ThCr2Si2-type Co2NpSi2 by PBE → largest atomic moment 3.25 μB, magnetisation 0.00 T, size of the spin polarisation at Fermi level 0.0 %, lead of parallel spins over the best other order -11 meV per magnetic atom
Sc2SN (P4/mmm) by PBEsol (remark: doubtful) → density of states within about 0.4 eV of the Fermi level 0.269 states/eV per atom
hexagonal close-packed Ru, under 3 GPa pressure by GFN1-xTB (tight binding) → lowest optical phonon at the zone centre (negative if imaginary) 162.8 cm⁻¹
TiBaO3 (No. 38), -1.2% (001) biaxial strain by PBEsol (remark: doubtful) → hole mass (harmonic mean over directions) 1.141 m_e
SnRbBr3 (No. 26) by r²SCAN+rVV10 → net magnetic moment 0.00 μB per atom
Ca6MgPd2 (Immm), no spin by r2SCAN → density 2.88 g/cm³, cohesive energy 2.87 eV/atom, states at Fermi level 0.672 per eV per atom
TiGeSb (No. 129) by PBEsol → resistivity at 300 K 21.2 μΩ cm
Al2GaN3 (No. 139), (100) plane strained biaxially by -2.25%, remaining dimensions unchanged by r2SCAN (remark: doubtful) → hole mass (harmonic mean over directions) 0.701 m_e
RbCr(C2O4)2·2H2O (No. 12) by r²SCAN+U → density 2.37 g/cm³, energy above competing phases 46 meV/atom
Au2BaGeSe4 (No. 23) by r²SCAN+rVV10 → hole mass in the heaviest direction 1.65 mₑ, holes' distance to the next band at their edge 1.25 eV, electrons' least distance to the next band, among the states near their edge 1.56 eV, holes' least distance to the next band, among the states near their edge 1.17 eV, greatest mass of either carrier in any direction 1.65 mₑ
Co3DyB2 (No. 191) by r2SCAN → density 9.37 g/cm³, energy above competing phases 26 meV/atom, states at Fermi level 0.35 per eV per atom
GaZnLa (No. 186) by r2SCAN → shear modulus 44 GPa, Young's modulus 107 GPa